First-principles data

According to r2SCAN+rVV10, YbCs$_{2}$Cl$_{4}$ [#139] has an isochoric heat capacity (50 K) of 101.5 J/(mol K), an isochoric heat capacity (100 K) of 142.1 J/(mol K), an isochoric heat capacity (200 K) of 163.8 J/(mol K), an isochoric heat capacity (298 K) of 169.4 J/(mol K), an isochoric heat capacity (600 K) of 173.6 J/(mol K) and an isochoric heat capacity (1000 K) of 174.3 J/(mol K).

At the PBEsol+DMFT level, Fe$_{3}$MoB$_{4}$ [#6] shows an electronic heat capacity coefficient γ of 70.832 mJ/(mol K²).